First-principles data

C$_{14}$H$_{14}$CdN$_2$O$_5$S$_2$ (space group C2/c) | r²SCAN+rVV10 | K/μ: 2.67 | longitudinal speed of sound: 3.84 km s⁻¹ | sound velocity v$_T$ (shear mode): 1.92 km s⁻¹ | average elastic wave velocity v$_m$: 2.15 km s⁻¹ | characteristic Debye temperature Θ: 294 K | minimum phonon thermal conductivity: 0.90 W/(m·K)
CaNaAs (space group F$\bar{4}$3m) | DFT-LDA (remark: doubtful) | m$_e$*: 0.19 m_e
CoMgP$_4$O$_{12}$ (space group C2/c), calculated at 600 K | r²SCAN+U | lattice thermal conductivity κ$_L$ for 100 nm grains: 1.4 W/(m·K) | ρc_v: 2.96 MJ/(m³ K)
Ag$_2$SiSSe$_2$ (space group Cmc2$_1$) | HSE06 hybrid DFT | photon energy at which the absorption coefficient reaches 10 μm⁻¹: 3.022 eV | optical reflectivity at a wavelength of 589 nm: 20.61 % | real refractive index (589 nm): 2.663 | k at 589 nm: 0.000 | real refractive index (193 nm): 2.272 | k at 193 nm: 1.479
CrMoWV (space group F$\bar{4}$3m) | r2SCAN meta-GGA | ε′(633 nm): 1.6 | imaginary part of the dielectric function at 633 nm: 33
CuIrZr (space group Cmcm) | r2SCAN meta-GGA | free-carrier plasma energy without interband screening: 4.18 eV | minimum unscreened plasma energy over polarizations: 3.86 eV | lowest bulk plasmon energy: 14.52 eV | solar-weighted absorptance of an optically thick sample: 41 % | T$_{vis}$ of a 10 nm film: 24 % | bandwidth of hyperbolic dispersion: 0.00 eV
PtBaSi$_3$ (space group I4mm) | r2SCAN meta-GGA | barium 5d density of states at the Fermi energy per eV per barium atom: 0.21 | platinum 5d density of states at the Fermi energy per eV per platinum atom: 0.21 | silicon 3p density of states at the Fermi energy per eV per silicon atom: 0.31
Cd3BeTe4 (space group I-42m) | r²SCAN+rVV10 and r²SCAN (remark: signs depend on the cell's orientation) | piezoelectric stress coefficient e$_{14}$: -0.09 C m⁻² | piezoelectric stress coefficient e$_{36}$: -0.04 C m⁻²